hexagonal SnZnSSe (P63mc) by r2SCAN+rVV10 => cell volume V (8 atoms) 209.1 Å³, volume per atom 26.14 Å³
orthorhombic CdAlMg6Ca8 (Cmmm) by r2SCAN => volume of the unit cell (Z = 2) 957.7 Å³
hcp Tc by LDA => cell volume (2 atoms) 27.51 Å³, volume per atom 13.76 Å³
orthorhombic Cs2SrN12 (Cmcm) by r2SCAN => cell volume (Z = 8) 2179 Å³
tetragonal AuI (P42/ncm) by BEEF-vdW (remark: it relaxed far from the starting structure) => cell volume 337.0 Å³, number of atoms in the cell 8, volume per atom 42.12 Å³
MnRuOs3 (Cmcm) by r2SCAN => unit cell volume (Z = 4) 274.6 Å³, volume per atom 13.73 Å³
Ta2NbCN2 (Pm) by rVV10 => volume of the unit cell 72.27 Å³, number of atoms in the cell 6
rhombohedral Ta5C4N (R-3m) by r2SCAN => unit cell volume (hexagonal axes, 30 atoms) 330.9 Å³
monoclinic Mn2TiCrTa2 (C2/m) by PET-OMat-S (machine-learned potential) => volume of the conventional unit cell 170.9 Å³, number of atoms in the cell 12, volume per atom 14.24 Å³
orthorhombic TiZrBe4 (Immm) by PET-MAD-S 1.6 (machine-learned potential) => unit cell volume 151.7 Å³, number of formula units Z 2
trigonal YGdCF2 (P3m1) by r2SCAN => unit cell volume 75.40 Å³, number of atoms in the cell 5
monoclinic SnNbHf2S8 (P2/m) by BEEF-vdW => cell volume V (12 atoms) 286.3 Å³, volume per atom 23.86 Å³